Calculations on lanthanum manganite [P4/mbm, no. 127] with r²SCAN+rVV10 yield a net moment of 4.0 μB per formula unit.